HSE gives Sr4Pd4Au4As4BiSb3 (I4mm) a conventional cell volume of 924.7 Å³ and a number of formula units Z of 2.

vdW-DF3-opt2 gives SnIrBr (P2_13) a conventional cell volume of 260.9 Å³ and a number of formula units Z of 4.

r²SCAN gives Sr2Zn3Si (Imm2) a unit cell volume of 292.0 Å³ and a number of formula units Z of 2.

r²SCAN+SOC predicts that CdHg3SeS2Te (Cm) has a cell volume V of 459.9 Å³ and a number of atoms in the cell of 16.

GGA-PBE gives zinc-blende SiGe (F-43m) a unit cell volume of 175.3 Å³ and a number of formula units Z of 4.

r²SCAN gives SrSc4Mg5 (P4/mmm) a conventional cell volume (Z = 1) of 255.8 Å³.

r²SCAN+D4 predicts that BiBr3 (P4_2/m) has a cell volume of 493.6 Å³ and a number of atoms in the cell of 16.

vdW-DF-C09 predicts that Sr2RuO2S2 (Imm2) has a volume of the conventional unit cell of 252.0 Å³, a number of formula units Z of 2 and a volume per atom of 18.00 Å³.